{"compound": "a-SnO2–Ga2O3–ZnO–In2O3 (55.3 mol% SnO2, 14.7 mol% Ga2O3, 27.1 mol% ZnO, 2.9 mol% In2O3)", "method": "r2SCAN+rVV10", "remark": "a learned potential made the glass", "mean Born charge (Ga) [e]": 3.04, "mean Born charge (In) [e]": 3.36, "mean Born charge (O) [e]": -2.05, "mean Born charge (Sn) [e]": 4.00, "mean Born charge (Zn) [e]": 2.22}
{"compound": "a-Hf0.72Si0.28O0.8N0.8", "method": "r2SCAN+rVV10", "remark": "a learned potential made the glass", "mean Born charge (Hf) [e]": 4.74, "mean Born charge (N) [e]": -2.99, "mean Born charge (O) [e]": -2.49, "mean Born charge (Si) [e]": 3.46}
{"compound": "amorphous Ta52Zn19Ti17Ge12 oxide", "method": "r2SCAN+rVV10", "remark": "a learned potential made the glass", "mean Born charge (Ge) [e]": 4.00, "mean Born charge (O) [e]": -2.39, "mean Born charge (Ta) [e]": 6.17, "mean Born charge (Ti) [e]": 4.81, "mean Born charge (Zn) [e]": 2.37}
{"compound": "a-Al2O3–Nb2O5–MgO–HfO2 (28.8 mol% Al2O3, 22.7 mol% Nb2O5, 27.3 mol% MgO, 21.2 mol% HfO2)", "method": "r2SCAN+rVV10", "remark": "a learned potential made the glass", "mean Born charge (Al) [e]": 3.01, "mean Born charge (Hf) [e]": 4.75, "mean Born charge (Mg) [e]": 2.22, "mean Born charge (Nb) [e]": 5.31, "mean Born charge (O) [e]": -2.14}
{"compound": "a-Al2O3–B2O3–SiO2 (52.8 mol% Al2O3, 32.4 mol% B2O3, 14.8 mol% SiO2)", "method": "r2SCAN+rVV10", "remark": "a learned potential made the glass", "mean Born charge (Al) [e]": 2.80, "mean Born charge (B) [e]": 2.17, "mean Born charge (O) [e]": -1.69, "mean Born charge (Si) [e]": 3.15}
{"compound": "amorphous Hf74Mg19Al7 oxynitride with 48% N", "method": "r2SCAN+rVV10", "remark": "a learned potential made the glass", "mean Born charge (Al) [e]": 2.90, "mean Born charge (Hf) [e]": 4.67, "mean Born charge (Mg) [e]": 2.16, "mean Born charge (N) [e]": -3.13, "mean Born charge (O) [e]": -2.58}
{"compound": "a-Si0.51Sr0.3Al0.19O1.19N0.28", "method": "r2SCAN+rVV10", "remark": "a learned potential made the glass", "mean Born charge (Al) [e]": 2.65, "mean Born charge (N) [e]": -2.12, "mean Born charge (O) [e]": -1.83, "mean Born charge (Si) [e]": 3.02, "mean Born charge (Sr) [e]": 2.45}
{"compound": "a-SnO2–In2O3–Ga2O3–ZnO (68.7 mol% SnO2, 12 mol% In2O3, 8.4 mol% Ga2O3, 10.8 mol% ZnO)", "method": "r2SCAN+rVV10", "remark": "a learned potential made the glass", "mean Born charge (Ga) [e]": 3.10, "mean Born charge (In) [e]": 3.39, "mean Born charge (O) [e]": -2.09, "mean Born charge (Sn) [e]": 4.09, "mean Born charge (Zn) [e]": 2.20}
{"compound": "a-(SiO2)0.815(Na2O)0.185", "method": "r2SCAN+rVV10", "remark": "a learned potential made the glass", "mean Born charge (Na) [e]": 1.07, "mean Born charge (O) [e]": -1.60, "mean Born charge (Si) [e]": 3.08}
{"compound": "a-Hf0.78La0.22O0.87N0.68", "method": "r2SCAN+rVV10", "remark": "a learned potential made the glass", "mean Born charge (Hf) [e]": 4.68, "mean Born charge (La) [e]": 4.32, "mean Born charge (N) [e]": -3.27, "mean Born charge (O) [e]": -2.74}
{"compound": "a-Ba20O60Ti20", "method": "r2SCAN+rVV10", "remark": "a learned potential made the glass", "mean Born charge (Ba) [e]": 2.79, "mean Born charge (O) [e]": -2.22, "mean Born charge (Ti) [e]": 3.90}
{"compound": "an amorphous solid of 35.0% As, 65.0% Se by atoms", "method": "r2SCAN+rVV10", "remark": "a learned potential made the glass", "mean Born charge (As) [e]": 1.78, "mean Born charge (Se) [e]": -0.96}
{"compound": "amorphous Bi53Pb33Ta14 oxide", "method": "r2SCAN+rVV10", "remark": "a learned potential made the glass", "mean Born charge (Bi) [e]": 3.81, "mean Born charge (O) [e]": -2.56, "mean Born charge (Pb) [e]": 2.94, "mean Born charge (Ta) [e]": 5.46}